First-principles data

Calculations on half-Heusler VCoSb (double counting: fixed, bands: pbesol, kelvin: 600) with PBEsol+DMFT at 600 K with a fixed double counting yield a magnetic-ion PDOS normalized to the total DOS at the poorer DMFT gap edge (0 when the gap is absent or determined by a wide band) of 0.00 % and an electronic heat capacity coefficient by DMFT of 44.1 mJ/(mol K²).

With PBEsol+DMFT, we obtain for Nb2SiGeSe2 in P-4m2 a γ of 6.834 mJ/(mol K²).

With PBEsol+DMFT, we obtain for the (100) surface plane of cobalt monogermanide (CoGe) in Pnma (10.7 Å film) a γ of 17.750 mJ/(mol K²).

With r2SCAN, we obtain for La6IrO12 in R-3 an isochoric heat capacity CV at T = 50 K of 80 J/(mol K), an isochoric heat capacity CV at T = 100 K of 192 J/(mol K), an isochoric heat capacity CV at T = 200 K of 332 J/(mol K), an isochoric heat capacity CV at T = 298 K of 395 J/(mol K), an isochoric heat capacity CV at T = 600 K of 452 J/(mol K) and an isochoric heat capacity CV at T = 1000 K of 466 J/(mol K).

Calculations on V3TeSe5 in Cm with PBEsol+DMFT yield a γ of 21.915 mJ/(mol K²).

Calculations on Co4Cu in R-3m with PBEsol+DMFT yield a γ of 52.60 mJ/(mol K²).

With r2SCAN, we obtain for NiCu2 in Cmcm an E_hull of 47 meV atom⁻¹, a cohesive energy of 4.10 eV/atom, a total DOS at the Fermi energy of 0.38 per eV per atom, a band-structure Sommerfeld coefficient γ_band of 2.70 mJ/(mol K²) and a density of 9.30 g/cm³.

With PBEsol+DMFT, we obtain for the (010) surface plane of NbPtSi in Pnma (7.6 Å film) a γ of 7.740 mJ/(mol K²).

Calculations on Ba5Sb5As2 in C2/m with r2SCAN+rVV10 yield an E_hull of 113 meV atom⁻¹, a cohesive energy of 3.61 eV/atom, a total DOS at the Fermi energy of 0.39 per eV per atom, a band-structure Sommerfeld coefficient γ_band of 11.0 mJ/(mol K²), a density of 5.67 g/cm³ and a heat of formation with spin-orbit effects included of -1.007 eV/atom.

With r2SCAN, we obtain for VWIr6 in P-6m2 an E_hull of 0.0 meV atom⁻¹, a cohesive energy of 7.39 eV/atom, a total DOS at the Fermi energy of 0.48 per eV per atom, a band-structure Sommerfeld coefficient γ_band of 9.12 mJ/(mol K²), a density of 20.39 g/cm³ and a heat of formation with spin-orbit effects included of -0.461 eV/atom.

Calculations on BaNi2P2 in I4/mmm (+3.6% biaxial strain in the (001) plane) with PBEsol+DMFT yield a γ of 9.025 mJ/(mol K²).

With r2SCAN, we obtain for Sr2MgPd4Al3 in P-4m2 an E_hull of 11 meV atom⁻¹, a cohesive energy of 3.98 eV/atom, a total DOS at the Fermi energy of 0.44 per eV per atom, a band-structure Sommerfeld coefficient γ_band of 10.3 mJ/(mol K²) and a density of 5.71 g/cm³.